DFT results

* BN, Mg migration by the interstitial mechanism, zinc-blende, charge +2: RPA+ on HSE06's orbitals (remark: this method missed its lab check) activation energy for 3D migration 1.57 eV
* GeO<sub>6</sub>SrTe in P312, holes: r²SCAN with spin–orbit coupling (remark: The holes are so heavy that they may hop rather than move in bands, which the calculation assumes) peak τ-scaled power factor σS²/τ at 300 K 17 ×10¹⁰ W/(m K² s), peak τ-scaled power factor σS²/τ at 600 K 18 ×10¹⁰ W/(m K² s), peak τ-scaled power factor σS²/τ at 900 K 18 ×10¹⁰ W/(m K² s)
* CeAgSi2 in Cmcm, (001) surface, 6.2 Å film: DFT (PBEsol) work function Φ 3.88 eV
* GeNa<sub>2</sub>P<sub>2</sub>Sn in Pmc2<sub>1</sub>: HSE06 hybrid DFT calculated energy gap 1.07 eV
* (10-12)-oriented As<sub>2</sub>CaZn<sub>2</sub> surface in P-3m1, terminated by half a plane of Ca over Zn: r2SCAN meta-GGA perpendicular relaxation of the outermost calcium atoms away from the slab's central plane -0.19 angstrom
* Bi<sub>2</sub>Ti<sub>4</sub>V in I4/mcm: r2SCAN meta-GGA formation energy per atom -0.22 eV/atom
* CoIrMgTi in F-43m: r2SCAN meta-GGA magnitude of the spin contribution to the cobalt magnetic moment in the presence of SOC 1.15 μ_B
* Au<sub>2</sub>Zn<sub>8</sub>Zr in Immm: r2SCAN meta-GGA imaginary part of the interband dielectric function at 0.5 eV 51, imaginary part of the interband dielectric function at 0.75 eV 44, imaginary part of the interband dielectric function at 1 eV 47, imaginary part of the interband dielectric function at 1.25 eV 44, imaginary part of the interband dielectric function at 1.5 eV 39, imaginary part of the interband dielectric function at 2 eV 28
* stannite-type Cu<sub>2</sub>HgSiTe<sub>4</sub>: r²SCAN's bands fitted to HSE06's (with spin-orbit coupling) band gap used in the calculation (HSE06 with spin-orbit coupling) 0.65 eV
* AuCuBr6 in R-3, -3% biaxial strain in the (0001) plane: r2SCAN meta-GGA strain energy 4.296 meV per atom, direction-averaged in-plane stress σ<sub>ip</sub> (positive for tension) -0.861 GPa
* Au<sub>3</sub>Ga<sub>6</sub>Sr<sub>2</sub> in P31m, neutral vacancy on the Ga sublattice (V<sub>Ga</sub>) (4-fold site), 33-atom cell, from the pure elements: DFT (PBEsol) defect formation energy 1.23 eV
* NiSbO2 in R-3m: r²SCAN+U orbital-resolved DOS at E<sub>F</sub> for Ni 3d (eV⁻¹ per Ni atom) 0.061, orbital-resolved DOS at E<sub>F</sub> for Sb 5s (eV⁻¹ per Sb atom) 0.16, orbital-resolved DOS at E<sub>F</sub> for Sb 5p (eV⁻¹ per Sb atom) 0.18, orbital-resolved DOS at E<sub>F</sub> for O 2p (eV⁻¹ per O atom) 0.18
* Mg<sub>3</sub>Pt<sub>2</sub>Rh in P4/mmm: r2SCAN meta-GGA hyperbolic bandwidth 0.00 eV, average interband dielectric loss factor ε″ over the 800–2500 nm band 50
* CoNiO<sub>6</sub>Te in P4<sub>2</sub>nm: r²SCAN+U formation energy per atom -1.10 eV/atom
* TaVGe in Pnma: r2SCAN meta-GGA unscreened Drude ħω_p 2.95 eV, minimum unscreened plasma energy over polarizations 2.49 eV, position of the lowest plasmon resonance 20.82 eV, total solar absorptance of an opaque surface 43 %, luminous transmittance of a 10 nm thick film 24 %, hyperbolic bandwidth 0.00 eV
* NbSeF2 in P-1: r²SCAN+rVV10 V/N 19.2 A^3/atom
* chromium(III) fluoride (CrF<sub>3</sub>) in R-3c, (01-12) surface plane, terminated by half a plane of F over F and Cr: r²SCAN+U γ<sub>surf</sub> 0.99 J m-2
* CaFeMnSi<sub>2</sub> in I-4m2, Ge dopant on a Si site (Ge<sub>Si</sub>), 25% Ge: r2SCAN meta-GGA D(E) averaged from about 0.4 eV below to about 0.4 eV above E<sub>F</sub> 0.494 states/eV per atom, spin polarisation of the electronic states near the Fermi level -10.28 %, net μ<sub>spin</sub> per cell 8.162 μ_B, largest single-site spin moment (m<sub>max</sub>) 2.793 μ_B
* (001)-oriented paramontroseite vanadium dioxide surface, terminated by O over O and V: r2SCAN meta-GGA isotropic part of the surface stress tensor (positive for tension) -1.6 N/m
* BCTh in P4<sub>1</sub>22: r2SCAN meta-GGA V/N 15.2 A^3/atom
* Nb<sub>5</sub>Ru<sub>6</sub>Zr in P2/m: r2SCAN meta-GGA average Bader charge of Zr 1.57 e, average Bader charge of Nb 1.10 e, average Bader charge of Ru -1.18 e
* Cl<sub>3</sub>NSe<sub>2</sub> in P2<sub>1</sub>/c: r²SCAN+rVV10 V/N 24.7 A^3/atom
* Ba<sub>2</sub>F<sub>4</sub>O<sub>3</sub>W in Cc, interstitial H atom (H<sub>i</sub>): r²SCAN with HSE06 band edges (0/1+) thermodynamic transition level above the valence band edge 4.17 eV, (0/1+) thermodynamic transition level below the conduction band edge 1.12 eV
* zinc metagermanate (ZnGeO<sub>3</sub>) in P-1, on the lattice of ZnTiO3: DFT (PBEsol) wavenumber of the lowest-lying optical phonon at the Brillouin zone centre (negative if imaginary) 81.81 cm⁻¹, average ε<sub>∞</sub> 3.540, isotropically averaged refractive index n(λ → ∞) 1.881